{"formula": "Pd3Zn4", "sg": "R-3m", "xc": "derived from the RPA on formation and cohesion (on PBEsol's orbitals)", "formation energy of a compound per Zn atom by the RPA [eV]": -0.89}